Formula & Symmetry & Case & Functional & Remark & Seebeck coefficient α for a doping density of 1e+18/cm³ at 600 K [uV/K] & Seebeck coefficient α for a doping density of 1e+19/cm³ at 600 K [uV/K] & Seebeck coefficient α for a doping density of 1e+20/cm³ at 600 K [uV/K] & Seebeck coefficient α for a doping density of 1e+21/cm³ at 600 K [uV/K] \\
\hline
Ca5P3F & P63/mcm & electrons & r2SCAN + spin-orbit coupling & The undoped crystal's own electrons and holes change the coefficient by 10 μV/K or more up to 10¹⁸ per cm³ at 900 K, and the second set's often at heavier doping and lower temperature too. Those values hang on the gap, and on giving electrons and holes the same relaxation time. r2SCAN usually makes a gap too narrow. HSE06 gives these bands a gap of 1.33 eV & -715 & -516 & -319 & -135 \\
sodium gold oxide Na$_3$AuO$_2$ & P4$_2$/mnm & p-type conduction & r2SCAN + spin-orbit coupling & The holes are so heavy that they may hop rather than move in bands, which the calculation assumes & 781 & 583 & 385 & 190 \\
La$_2$O$_2$Te (lanthanum oxytelluride) & I4/mmm & conduction electrons & HSE06 + spin-orbit coupling & - & -784 & -586 & -388 & -189 \\
BaPbSi2O6 & Cmcm & electrons & HSE06 + spin-orbit coupling & - & -690 & -492 & -294 & -97 \\